crystal; theory; min. Eg^dir (G0W0, HSE06 start) [eV]; Eg^dir − Eg (HSE06+G0W0) [eV]
Ruddlesden-Popper ZrBa2O4; G0W0@HSE06; 5.79; 0.20